Computed values

[HSE] Fe₂Ga₂Se₅ [P-3m1] (remark: not the ground state): net moment per formula unit = 8.00 μB
[r²SCAN] CaCu₂F₁₁ [I4/mcm]: net moment per formula unit = 0.00 μB
[r2SCAN+rVV10] TlBi [P4/mmm]: net moment per formula unit = 0.00 μB
[r²SCAN] Mg₃CoMn₆O₁₆ [P3m1] (remark: not the ground state): net moment per formula unit = 21.00 μB
[r²SCAN] MgInI₃ [Cmcm]: net moment per formula unit = 0.00 μB
[r²SCAN] MgIn2O4 [Imma]: net moment per formula unit = 0.00 μB
[r²SCAN] Y₂Co₂Al [Immm]: net moment per formula unit = 2.31 μB
[r2SCAN+U] Dy₂AlVO₆ [P2₁/c] (remark: 4f moments left out; the magnetic order is undecided): net moment per formula unit = 0.00 μB
[r²SCAN] Sc₃Ru₂Si₃ [P6₃/mcm] (remark: the magnetic order is undecided): net moment per formula unit = 0.00 μB
[HSE] Li₂CaSiO₄ [I-42m]: net moment per formula unit = 0.00 μB
[r²SCAN] ScCuCr₂S₄ [P4/mmm]: net moment per formula unit = 0.00 μB
[GGA-PBE] Y2Mn3Ge5 [Ibam] (remark: other calculations of this phase find no net moment): net moment per formula unit = 0.81 μB
[PBE+U] EuCu₃Al₇ [R-3c] (remark: another spin order may be lower): net moment per formula unit = 7.25 μB
[r²SCAN] Al(IO₃)₃ [P6₃]: net moment per formula unit = 0.00 μB
[r2SCAN+rVV10] PtBr₂ [Pnnm]: net moment per formula unit = 0.00 μB
[GGA-PBE] VPtS₄ [C2/m] (remark: another spin order may be lower): net moment per formula unit = 1.15 μB